First-principles data

Formula, Symmetry, Functional, Result
C24H32N2O4, "P-1, no. 2", r²SCAN+rVV10, average partial charge on carbon by Bader partitioning 0.25 e; average partial charge on hydrogen by Bader partitioning 0.04 e; average partial charge on oxygen by Bader partitioning -1.17 e; average partial charge on nitrogen by Bader partitioning -1.25 e
Al5SiAs4, "I-4, no. 82", r2SCAN, calculated density 3.33 g/cm³; energy above the lowest-energy combination of other phases 126 meV/atom; cohesive energy of the solid 3.79 eV atom⁻¹; Fermi-level density of states 0.42 per eV per atom
tetradymite (Bi14Te13S8), R-3, HSE06, calculated Eg (direct) 0.83 eV
Fe2Si (diiron silicide), "P-62m, no. 189", r2SCAN, hyperbolic bandwidth 0.00 eV; interband ε2 averaged over 800–2500 nm 39